DFT results

Calculations on Rb2NaAsO4 [P21/m] with r2SCAN shifted to the HSE06 gap yield an optical absorption edge at 1 μm⁻¹ (direct transitions only) of 6.18 eV, a computed absorption onset relative to the band gap of 0.71 eV, an optical absorption edge at 10 μm⁻¹ (direct transitions only) of 6.67 eV, an optical absorption coefficient for vertical transitions at a wavelength of 589 nm of 0.00 per μm and an ideal solar cell efficiency η (thickness L = 0.5 μm, direct absorption) of 0.0 %.

With r2SCAN shifted to the HSE06 gap, we obtain for LaBaKF₆ [P6̄, #174] an optical absorption edge at 1 μm⁻¹ (direct transitions only) of 9.12 eV, a computed absorption onset relative to the band gap of 0.03 eV, an optical absorption edge at 10 μm⁻¹ (direct transitions only) of 9.30 eV, an optical absorption coefficient for vertical transitions at a wavelength of 589 nm of 0.00 per μm and an ideal solar cell efficiency η (thickness L = 0.5 μm, direct absorption) of 0.0 %.

With r2SCAN+rVV10 shifted to the HSE06 gap, we obtain for Cs₆HI₃Cl₂ [C2/m, #12] an optical absorption edge at 1 μm⁻¹ (direct transitions only) of 4.55 eV, a computed absorption onset relative to the band gap of 0.24 eV, an optical absorption edge at 10 μm⁻¹ (direct transitions only) of 4.77 eV, an optical absorption coefficient for vertical transitions at a wavelength of 589 nm of 0.00 per μm and an ideal solar cell efficiency η (thickness L = 0.5 μm, direct absorption) of 0.0 %.

Calculations on In₂CdI₂Cl₂ [C2/m, #12] with r2SCAN+rVV10 shifted to the HSE06 gap yield an optical absorption edge at 1 μm⁻¹ (direct transitions only) of 2.90 eV, a computed absorption onset relative to the band gap of 0.15 eV, an optical absorption edge at 10 μm⁻¹ (direct transitions only) of 3.37 eV, an optical absorption coefficient for vertical transitions at a wavelength of 589 nm of 0.00 per μm and an ideal solar cell efficiency η (thickness L = 0.5 μm, direct absorption) of 5.9 %.

With r2SCAN shifted to the HSE06 gap, we obtain for ZnNa₂O₂ [P2₁/c, #14] an optical absorption edge at 1 μm⁻¹ (direct transitions only) of 3.15 eV, a computed absorption onset relative to the band gap of 0.03 eV, an optical absorption edge at 10 μm⁻¹ (direct transitions only) of 3.75 eV, an optical absorption coefficient for vertical transitions at a wavelength of 589 nm of 0.00 per μm and an ideal solar cell efficiency η (thickness L = 0.5 μm, direct absorption) of 3.1 %.

With r2SCAN shifted to the HSE06 gap, we obtain for MgCr2O7 [P21] an optical absorption edge at 1 μm⁻¹ (direct transitions only) of 3.79 eV, a computed absorption onset relative to the band gap of 0.11 eV, an optical absorption edge at 10 μm⁻¹ (direct transitions only) of 3.89 eV, an optical absorption coefficient for vertical transitions at a wavelength of 589 nm of 0.00 per μm and an ideal solar cell efficiency η (thickness L = 0.5 μm, direct absorption) of 0.3 %.

Calculations on Dy₂TbK₃O₆ [C2/m, #12] with r2SCAN shifted to the HSE06 gap (remark: 4f levels left out) yield an optical absorption edge at 1 μm⁻¹ (direct transitions only) of 5.71 eV, a computed absorption onset relative to the band gap of 0.21 eV, an optical absorption edge at 10 μm⁻¹ (direct transitions only) of 5.84 eV, an optical absorption coefficient for vertical transitions at a wavelength of 589 nm of 0.00 per μm and an ideal solar cell efficiency η (thickness L = 0.5 μm, direct absorption) of 0.0 %.

Calculations on C₈H₁₄MgN₄O₈ [P2₁/c, #14] with r2SCAN+rVV10 shifted to the HSE06 gap yield an optical absorption edge at 1 μm⁻¹ (direct transitions only) of 5.06 eV, a computed absorption onset relative to the band gap of 0.06 eV, an optical absorption edge at 10 μm⁻¹ (direct transitions only) of 5.06 eV, an optical absorption coefficient for vertical transitions at a wavelength of 589 nm of 0.00 per μm and an ideal solar cell efficiency η (thickness L = 0.5 μm, direct absorption) of 0.0 %.

With r2SCAN+U+rVV10 shifted to the HSE06 gap, we obtain for K₂Co(CO₃)₂·4H₂O [P2₁/c, #14] an optical absorption edge at 1 μm⁻¹ (direct transitions only) of 5.50 eV, a computed absorption onset relative to the band gap of 0.51 eV, an optical absorption edge at 10 μm⁻¹ (direct transitions only) of 6.52 eV, an optical absorption coefficient for vertical transitions at a wavelength of 589 nm of 0.00 per μm and an ideal solar cell efficiency η (thickness L = 0.5 μm, direct absorption) of 0.0 %.

With r2SCAN+rVV10 shifted to the HSE06 gap, we obtain for PtLiRbBr₆ [P312, #149] an optical absorption edge at 1 μm⁻¹ (direct transitions only) of 2.86 eV, a computed absorption onset relative to the band gap of 0.06 eV, an optical absorption edge at 10 μm⁻¹ (direct transitions only) of 2.97 eV, an optical absorption coefficient for vertical transitions at a wavelength of 589 nm of 0.00 per μm and an ideal solar cell efficiency η (thickness L = 0.5 μm, direct absorption) of 6.3 %.

Calculations on LiPbF3 [R3c] with r2SCAN shifted to the HSE06 gap with spin–orbit coupling yield an optical absorption edge at 1 μm⁻¹ (direct transitions only) of 5.29 eV, a computed absorption onset relative to the band gap of 0.00 eV, an optical absorption edge at 10 μm⁻¹ (direct transitions only) of 5.41 eV, an optical absorption coefficient for vertical transitions at a wavelength of 589 nm of 0.00 per μm and an ideal solar cell efficiency η (thickness L = 0.5 μm, direct absorption) of 0.0 %.

With r2SCAN shifted to the HSE06 gap, we obtain for Ga₃LiCs₂F₁₂ [R3̄m, #166] an optical absorption edge at 1 μm⁻¹ (direct transitions only) of 8.29 eV, a computed absorption onset relative to the band gap of 0.25 eV, an optical absorption edge at 10 μm⁻¹ (direct transitions only) of 9.09 eV, an optical absorption coefficient for vertical transitions at a wavelength of 589 nm of 0.00 per μm and an ideal solar cell efficiency η (thickness L = 0.5 μm, direct absorption) of 0.0 %.

Calculations on C4H17N8O4PS2 [P-1] with r2SCAN+rVV10 shifted to the HSE06 gap yield an optical absorption edge at 1 μm⁻¹ (direct transitions only) of 4.38 eV, a computed absorption onset relative to the band gap of 0.19 eV, an optical absorption edge at 10 μm⁻¹ (direct transitions only) of 4.81 eV, an optical absorption coefficient for vertical transitions at a wavelength of 589 nm of 0.00 per μm and an ideal solar cell efficiency η (thickness L = 0.5 μm, direct absorption) of 0.0 %.

With r2SCAN shifted to the HSE06 gap, we obtain for RhAcSr₃O₆ [R3̄c, #167] an optical absorption edge at 1 μm⁻¹ (direct transitions only) of 3.76 eV, a computed absorption onset relative to the band gap of 0.14 eV, an optical absorption edge at 10 μm⁻¹ (direct transitions only) of 4.08 eV, an optical absorption coefficient for vertical transitions at a wavelength of 589 nm of 0.00 per μm and an ideal solar cell efficiency η (thickness L = 0.5 μm, direct absorption) of 0.4 %.

Calculations on CdY₂PbO₆ [R3, #146] with r2SCAN shifted to the HSE06 gap yield an optical absorption edge at 1 μm⁻¹ (direct transitions only) of 3.20 eV, a computed absorption onset relative to the band gap of 0.38 eV, an optical absorption edge at 10 μm⁻¹ (direct transitions only) of 3.64 eV, an optical absorption coefficient for vertical transitions at a wavelength of 589 nm of 0.00 per μm and an ideal solar cell efficiency η (thickness L = 0.5 μm, direct absorption) of 3.5 %.

Calculations on C₃H₁₀BF₄N [P2₁/m, #11] with r2SCAN+rVV10 shifted to the HSE06 gap yield an optical absorption edge at 1 μm⁻¹ (direct transitions only) of 10.40 eV, a computed absorption onset relative to the band gap of 0.36 eV, an optical absorption edge at 10 μm⁻¹ (direct transitions only) of 10.87 eV, an optical absorption coefficient for vertical transitions at a wavelength of 589 nm of 0.00 per μm and an ideal solar cell efficiency η (thickness L = 0.5 μm, direct absorption) of 0.0 %.

With r2SCAN+U shifted to the HSE06 gap, we obtain for MgNi2O3 [Immm] an optical absorption edge at 1 μm⁻¹ (direct transitions only) of 5.16 eV, a computed absorption onset relative to the band gap of 0.31 eV, an optical absorption edge at 10 μm⁻¹ (direct transitions only) of 5.23 eV, an optical absorption coefficient for vertical transitions at a wavelength of 589 nm of 0.00 per μm and an ideal solar cell efficiency η (thickness L = 0.5 μm, direct absorption) of 0.0 %.

With r2SCAN+U shifted to the HSE06 gap, we obtain for KU2(PO4)3 [R-3c] an optical absorption edge at 1 μm⁻¹ (direct transitions only) of 3.62 eV, a computed absorption onset relative to the band gap of 0.31 eV, an optical absorption edge at 10 μm⁻¹ (direct transitions only) of 6.05 eV, an optical absorption coefficient for vertical transitions at a wavelength of 589 nm of 0.00 per μm and an ideal solar cell efficiency η (thickness L = 0.5 μm, direct absorption) of 0.9 %.

With r2SCAN+rVV10 shifted to the HSE06 gap, we obtain for C₁₄H₁₆N₂S [P1̄, #2] an optical absorption edge at 1 μm⁻¹ (direct transitions only) of 4.22 eV, a computed absorption onset relative to the band gap of 0.17 eV, an optical absorption edge at 10 μm⁻¹ (direct transitions only) of 4.67 eV, an optical absorption coefficient for vertical transitions at a wavelength of 589 nm of 0.00 per μm and an ideal solar cell efficiency η (thickness L = 0.5 μm, direct absorption) of 0.0 %.

Calculations on MgTlRb₂F₅ [Immm, #71] with r2SCAN shifted to the HSE06 gap yield an optical absorption edge at 1 μm⁻¹ (direct transitions only) of 6.12 eV, a computed absorption onset relative to the band gap of 0.50 eV, an optical absorption edge at 10 μm⁻¹ (direct transitions only) of 6.15 eV, an optical absorption coefficient for vertical transitions at a wavelength of 589 nm of 0.00 per μm and an ideal solar cell efficiency η (thickness L = 0.5 μm, direct absorption) of 0.0 %.

With r2SCAN+rVV10 shifted to the HSE06 gap, we obtain for Mn(SCN)₂·4H₂O [P2₁/c, #14] an optical absorption edge at 1 μm⁻¹ (direct transitions only) of 5.10 eV, a computed absorption onset relative to the band gap of 0.10 eV, an optical absorption edge at 10 μm⁻¹ (direct transitions only) of 6.36 eV, an optical absorption coefficient for vertical transitions at a wavelength of 589 nm of 0.00 per μm and an ideal solar cell efficiency η (thickness L = 0.5 μm, direct absorption) of 0.0 %.

Calculations on InLiCs₂Cl₆ [R3̄m, #166] with r2SCAN+rVV10 shifted to the HSE06 gap yield an optical absorption edge at 1 μm⁻¹ (direct transitions only) of 5.12 eV, a computed absorption onset relative to the band gap of 0.29 eV, an optical absorption edge at 10 μm⁻¹ (direct transitions only) of 5.52 eV, an optical absorption coefficient for vertical transitions at a wavelength of 589 nm of 0.00 per μm and an ideal solar cell efficiency η (thickness L = 0.5 μm, direct absorption) of 0.0 %.

Calculations on TiSrTeO₆ [P3̄1c, #163] with r2SCAN shifted to the HSE06 gap yield an optical absorption edge at 1 μm⁻¹ (direct transitions only) of 4.88 eV, a computed absorption onset relative to the band gap of 0.50 eV, an optical absorption edge at 10 μm⁻¹ (direct transitions only) of 5.16 eV, an optical absorption coefficient for vertical transitions at a wavelength of 589 nm of 0.00 per μm and an ideal solar cell efficiency η (thickness L = 0.5 μm, direct absorption) of 0.0 %.

With r2SCAN+rVV10 shifted to the HSE06 gap, we obtain for CaBa₃S₄ [P4/mmm, #123] an optical absorption edge at 1 μm⁻¹ (direct transitions only) of 3.17 eV, a computed absorption onset relative to the band gap of 0.16 eV, an optical absorption edge at 10 μm⁻¹ (direct transitions only) of 3.75 eV, an optical absorption coefficient for vertical transitions at a wavelength of 589 nm of 0.00 per μm and an ideal solar cell efficiency η (thickness L = 0.5 μm, direct absorption) of 3.1 %.